Calculated properties

According to r2SCAN+rVV10, TaF5 [Pnma] has an atomisation energy per atom including spin-orbit effects of 5.51 eV/atom.
At the r2SCAN level, Rb₂Pt(H₂O₂)(CN)₄ [C2/c, No. 15] shows an atomisation energy per atom including spin-orbit effects of 4.79 eV/atom.
According to r2SCAN, Na2TaPN4 [I-4] has an atomisation energy per atom including spin-orbit effects of 4.95 eV/atom.
At the r2SCAN level, K₃NaHf₂S₆ [C2/m, No. 12] shows an atomisation energy per atom including spin-orbit effects of 4.51 eV/atom.
According to r2SCAN, CaLa₄Ir [P2₁/m, No. 11] has an atomisation energy per atom including spin-orbit effects of 4.26 eV/atom.
According to r2SCAN+rVV10, IrN2Cl4 [P-1] has an atomisation energy per atom including spin-orbit effects of 3.55 eV/atom.
At the r2SCAN+rVV10 level, C₆H₁₀Cl₄N₂Pt [P2₁/c, No. 14] shows an atomisation energy per atom including spin-orbit effects of 4.14 eV/atom.
According to r2SCAN, LiPtF₆ [R-3, No. 148] has an atomisation energy per atom including spin-orbit effects of 3.42 eV/atom.